Simulation summary

tetragonal KRh2Ge2 (space group #139) by r2SCAN => conventional cell volume 203.7 Å³, number of atoms in the cell 10
rhombohedral ZnCdSn2O6 (space group #146) by SevenNet-0 (machine-learned potential) => unit cell volume (hexagonal axes) 381.7 Å³, number of formula units Z 3
hexagonal Ag2Ge3 (space group #194) by PBEsol => volume of the conventional unit cell (Z = 2) 195.1 Å³
trigonal Sn2S3 (space group #164) by rVV10 => volume of the unit cell 121.0 Å³, number of atoms in the cell 5, volume per atom 24.20 Å³
triclinic CuNiPt2 (space group #2) by PBEsol => unit cell volume (Z = 2) 104.4 Å³
cubic Ba2ZrSnO6 (space group #225) by PBE => conventional cell volume 591.0 Å³, number of atoms in the cell 40
C15 GdFe2 (space group Fd-3m) by r2SCAN+rVV10 => cell volume (24 atoms) 396.2 Å³
cubic BaPbO3 (space group #221) by r2SCAN => unit-cell volume (Z = 1) 79.40 Å³
cubic Sc3Ni6Al2 (space group #229) by r2SCAN => volume of the conventional unit cell 623.9 Å³, number of atoms in the cell 44, volume per atom 14.18 Å³
rhombohedral ScSe (space group #160) by r2SCAN => unit cell volume (hexagonal axes, Z = 6) 245.6 Å³
monoclinic Tl4CdF6 (space group #12) by HSEsol => conventional cell volume (22 atoms) 457.6 Å³
orthorhombic KCNSe (space group #57) by r2SCAN => volume of the unit cell 361.7 Å³, number of formula units Z 4
rhombohedral BiAlF6 (space group #148) by r2SCAN => volume of the conventional unit cell (hexagonal axes, Z = 3) 332.2 Å³
Na2AgI4 (space group P-1) by r2SCAN+rVV10 => cell volume (14 atoms) 463.5 Å³, volume per atom 33.11 Å³
orthorhombic Pb2HfTiO6 (space group #25) by MACE-MPA-0 (machine-learned potential) => conventional cell volume 139.7 Å³, number of formula units Z 1
Li4Co3WO8 (space group R-3m) by PBE+U => unit cell volume (hexagonal axes, Z = 3) 463.2 Å³, volume per atom 9.650 Å³
cubic LaCu (space group #221) by PET-OMAD-S (machine-learned potential) => unit cell volume 45.78 Å³, number of formula units Z 1
orthorhombic YBiOS2 (space group #46) by SevenNet-0 (machine-learned potential) => volume of the unit cell 417.2 Å³, number of formula units Z 4
rhombohedral Cs2ThI3Cl3 (space group #160) by r2SCAN => cell volume V (hexagonal axes) 1197 Å³, number of atoms in the cell 27, volume per atom 44.32 Å³
ZrTi3Nb3 (space group P21/m) by r2SCAN => volume of the conventional unit cell 257.1 Å³, number of atoms in the cell 14
rock-salt SrS (space group Fm-3m) by LDA => unit cell volume (8 atoms) 208.2 Å³
CdZnSSe (space group P3m1) by PBEsol => cell volume 94.32 Å³, number of formula units Z 1
tetragonal KAgTe (space group #129) by r2SCAN+rVV10 => unit-cell volume 178.4 Å³, number of atoms in the cell 6
trigonal Te (space group P3121) by LDA => unit cell volume (3 atoms) 94.22 Å³, volume per atom 31.41 Å³